Computed values

Formula; Space group; Method; Fröhlich electron-phonon coupling parameter for holes; Binding energy of the hole polaron [meV]; Polaron mass for holes [m₀]; Average LO phonon energy [meV]
monoclinic Ca₅GeSe₆; C2/m, #12; r²SCAN+rVV10 and r²SCAN; 3.92; 95; 4.2; 23